First-principles data

DFT-r2SCAN gives 2H delafossite GaCuO2 a Fröhlich polaron coupling constant αe of conduction-band electrons of 0.79, a large-polaron binding energy Ep (electrons) of 56.3 meV, a mp* (large electron polaron) of 0.564 m0, a Fröhlich coupling constant for holes of 2.58 and a large-polaron binding energy Ep (holes) of 191.6 meV.